First-principles data

DFT-r2SCAN predicts that Cu8Ga in I4/mmm has a conventional cell volume (Z = 2) of 211.6 Å³ and a volume per atom of 11.76 Å³.

r2SCAN-L gives As3B4N in Amm2 a conventional cell volume (16 atoms) of 189.2 Å³.

r2SCAN+SOC gives Nb3C2 in P4/mbm a conventional cell volume (10 atoms) of 121.3 Å³.

r2SCAN+D4 gives MgCd2ZnTe4 in R3m a conventional cell volume (hexagonal axes) of 786.7 Å³ and a number of formula units Z of 3.

PET-OMat-S (machine-learned potential) gives AlCo3S2Sn in R-3m a conventional cell volume (hexagonal axes, Z = 3) of 308.1 Å³.

PET-OMat-S (machine-learned potential) gives N6NiSi6Zn in Fm-3m a conventional cell volume (56 atoms) of 1624 Å³.

DFT-r2SCAN predicts that MgSnTeO6 in P42nm has a conventional cell volume of 203.8 Å³, a number of atoms in the cell of 18 and a volume per atom of 11.32 Å³.

SevenNet-0 (machine-learned potential) gives Li4Pd3AuPb4 in C222 a conventional cell volume (24 atoms) of 516.2 Å³.

PET-OMAD-S (machine-learned potential) gives NaLiAl2Se4 in P4/mmm a conventional cell volume of 151.5 Å³, a number of formula units Z of 1 and a volume per atom of 18.94 Å³.

DFT-PBEsol predicts that Mo2NbTaW2 in Amm2 has a conventional cell volume of 193.2 Å³ and a number of formula units Z of 2.

MACE-MPA-0 (machine-learned potential) gives Al2LaLuO6 in Imm2 a conventional cell volume of 213.6 Å³, a number of atoms in the cell of 20 and a volume per atom of 10.68 Å³.

DFT (LDA) predicts that ScGaZnO4 in R3m has a conventional cell volume (hexagonal axes) of 228.8 Å³ and a number of atoms in the cell of 21.

DFT-HSE06 predicts that TiSe (titanium monoselenide) in P-6m2 has a conventional cell volume of 33.35 Å³, a number of atoms in the cell of 2 and a volume per atom of 16.68 Å³.

DFT-PBEsol predicts that AgInSeS in I212121 has a conventional cell volume (16 atoms) of 407.5 Å³ and a volume per atom of 25.47 Å³.

SevenNet-0 (machine-learned potential) predicts that BaIn4O8Sr in Pm has a conventional cell volume of 222.1 Å³, a number of formula units Z of 1 and a volume per atom of 15.87 Å³.

PET-OMAD-S (machine-learned potential) gives HgPbSTe in R3m a conventional cell volume (hexagonal axes, 12 atoms) of 315.1 Å³.

DFT-r2SCAN gives LiBaGaO3 in Cmcm a conventional cell volume (Z = 4) of 302.9 Å³ and a volume per atom of 12.62 Å³.

DFT-PBEsol predicts that GaN (gallium nitride) in P6_3/mmc has a conventional cell volume of 39.20 Å³, a number of atoms in the cell of 4 and a volume per atom of 9.800 Å³.

DFT-r2SCAN gives C15 LaPt2 in Fd-3m a conventional cell volume of 478.5 Å³ and a number of formula units Z of 8.

DFT-r2SCAN gives BeSc2SiN4 in I-42m a conventional cell volume (Z = 2) of 182.3 Å³ and a volume per atom of 11.39 Å³.

DFT-r2SCAN gives CaCuZn6 in P4/mmm a conventional cell volume (8 atoms) of 138.2 Å³.

r2SCAN+rVV10 predicts that BaRu2Sc4Sn in Cmcm has a conventional cell volume of 752.0 Å³, a number of formula units Z of 4 and a volume per atom of 23.50 Å³.

PET-OMat-S (machine-learned potential) predicts that Au2Rb2SeTe in Amm2 has a conventional cell volume of 466.3 Å³ and a number of formula units Z of 2.

DFT-r2SCAN gives AsCu2PPt2S4 in Cm a conventional cell volume (Z = 2) of 340.9 Å³.

PET-OMAD-S (machine-learned potential) gives cubic lutetium dihydride a conventional cell volume of 122.8 Å³, a number of atoms in the cell of 12 and a volume per atom of 10.23 Å³.

DFT-r2SCAN gives Au2Cd4K in I4/mmm a conventional cell volume of 308.8 Å³ and a number of atoms in the cell of 14.

DFT-r2SCAN predicts that N4Nb2TaZr in P4mm has a conventional cell volume (Z = 1) of 88.18 Å³.

HSE12+SOC gives MoNScSn in P-3m1 a conventional cell volume (Z = 2) of 124.6 Å³.

DFT-PBEsol gives ordered In0.125Ga0.625Al0.25As in C2 a conventional cell volume (32 atoms) of 746.9 Å³.

MACE-MPA-0 (machine-learned potential) predicts that Sr4SSe3 in Pmmm has a conventional cell volume of 243.5 Å³, a number of formula units Z of 1 and a volume per atom of 30.44 Å³.

DFT-PBE predicts that Li2AuAlN2 in Pmn21 has a conventional cell volume of 144.7 Å³ and a number of atoms in the cell of 12.

DFT-r2SCAN predicts that B2Mg2O12TeZr2 in C2 has a conventional cell volume (Z = 2) of 405.8 Å³ and a volume per atom of 10.68 Å³.